First-principles data

HfAuSi (C2/m) / DFT (r2SCAN) / energy above hull: 12 meV/atom / cohesive energy: 5.41 eV/atom / states at Fermi level: 0.34 per eV per atom / unenhanced Sommerfeld coefficient: 2.40 mJ/(mol K²) / density: 13.15 g/cm³ / formation energy with spin-orbit coupling: -0.617 eV/atom
Y5NiTe4 (I4/m) / PBEsol+DMFT / electronic heat capacity coefficient γ: 20.42 mJ/(mol K²)
HfCuZn2 (Cmcm) / DFT (r2SCAN) / energy above hull: 23 meV/atom / cohesive energy: 3.52 eV/atom / states at Fermi level: 0.43 per eV per atom / unenhanced Sommerfeld coefficient: 4.00 mJ/(mol K²) / density: 10.27 g/cm³ / formation energy with spin-orbit coupling: -0.222 eV/atom
CeOs4P12 (Im-3) / DFT (r2SCAN) / vibrational entropy (50 K): 20 J/(mol K) / vibrational entropy (100 K): 83 J/(mol K) / vibrational entropy (200 K): 238 J/(mol K) / vibrational entropy (298 K): 367 J/(mol K) / vibrational entropy (600 K): 638 J/(mol K) / vibrational entropy (1000 K): 848 J/(mol K)
Cu3AsSe4 (P-43m) / DFT (r2SCAN) / energy above hull: 9 meV/atom / cohesive energy: 3.27 eV/atom / states at Fermi level: 0.32 per eV per atom / unenhanced Sommerfeld coefficient: 5.92 mJ/(mol K²) / density: 5.63 g/cm³; vs experimental value: Cu3AsSe4 (I-42m): density = 5.61 g/cm³
ScV2Al4 (I4/mmm) / DFT (r2SCAN) / energy above hull: 0.0 meV/atom / cohesive energy: 4.41 eV/atom / states at Fermi level: 0.36 per eV per atom / unenhanced Sommerfeld coefficient: 5.95 mJ/(mol K²) / density: 3.73 g/cm³
Zr6In2ON (I4/mmm) / DFT (r2SCAN) / energy above hull: 101 meV/atom / cohesive energy: 5.77 eV/atom / states at Fermi level: 0.84 per eV per atom / unenhanced Sommerfeld coefficient: 19.7 mJ/(mol K²) / density: 7.30 g/cm³
amorphous Mo3Si2 / DFT (r2SCAN) (remark: a learned potential made the glass) / vibrational entropy at 300 K: 3.22 k_B per atom / zero-point energy: 43.3 meV/atom